GdAuAs2 (Cmce)
functional: r²SCAN
unit cell volume: 666.2 Å³
number of formula units Z: 8

GaAl2P2Sb (I-4m2)
functional: PET-MAD-S 1.6 (machine-learned potential)
unit cell volume: 277.7 Å³
number of formula units Z: 2